According to r2SCAN, orthorhombic Mn4 Si2 Y1 [Cmmm] has a net moment per formula unit of 0.00 μB.
According to PBE, MoMnNi$_{2}$ [P4/mmm] (remark: not the ground state) has a net moment per formula unit of 4.02 μB.
At the r2SCAN level, Li$_{5}$V$_{12}$O$_{30}$ [C2/m] (remark: the magnetic order is undecided) shows a net moment per formula unit of 5.00 μB.
At the r2SCAN level, divanadium hydride (V$_{2}$H) [P4$_{2}$/mnm] shows a net moment per formula unit of 0.00 μB.
According to r2SCAN+rVV10, PdIn$_{2}$O$_{4}$ [P2$_{1}$/c] has a net moment per formula unit of 0.00 μB.
At the r2SCAN level, Ti$_{3}$CrNiH$_{5}$ [Imm2] shows a net moment per formula unit of 0.00 μB.
According to PBE, WMoCo6 [P-6m2] (remark: other calculations of this phase find no net moment) has a net moment per formula unit of 1.69 μB.
At the r2SCAN level, ZrCoGa [Imma] shows a net moment per formula unit of 0.00 μB.
At the PBEsol level, Sm$_{2}$Ni$_{2}$In [Cmmm] (remark: other calculations of this phase find no net moment) shows a net moment per formula unit of 11.43 μB.
At the PBE level, RhPd3Pt4 [I4/mmm] shows a net moment per formula unit of 0.00 μB.
According to r2SCAN, LuRu$_{3}$B [Pm-3m] has a net moment per formula unit of 0.00 μB.
According to r2SCAN+rVV10, PaS2Br2 [C2/m] has a net moment per formula unit of 1.0 μB.
At the r2SCAN+rVV10 level, PtSn$_{15}$Te$_{16}$ [Im-3m] shows a net moment per formula unit of 0.00 μB.
According to r2SCAN, Na$_{2}$CdSnS$_{4}$ [Pc] has a net moment per formula unit of 0.00 μB.
At the r2SCAN+rVV10 level, CaTh$_{2}$Ni$_{2}$ [P6$_{3}$/mmc] shows a net moment per formula unit of 0.58 μB.
According to r2SCAN+U, Bi2NiO6 [Pnnm] has a net moment per formula unit of 0.00 μB.